Compound	Space group	Case	Functional	Isomer shift δ at the Os site referred to the iridium-189 source [mm/s]
hexagonal Cs<sub>2</sub>OsO<sub>3</sub>	P6<sub>3</sub>/mmc	osmium-189 Mössbauer spectra	r2SCAN+rVV10	-2.62
SrFeOsO6	P312	189Os Mössbauer spectrum	r²SCAN	-1.80
monoclinic K<sub>3</sub>OsO<sub>4</sub>(OH)<sub>2</sub>	P2<sub>1</sub>/m	osmium-189 Mössbauer spectra	r²SCAN	-2.02
OsRb₂I₂Br₄	#69	189Os Mössbauer spectrum	r2SCAN+rVV10	1.02
trigonal Na<sub>3</sub>OsO<sub>5</sub>	P3<sub>1</sub>21	osmium-189 Mössbauer spectra	r²SCAN	-2.24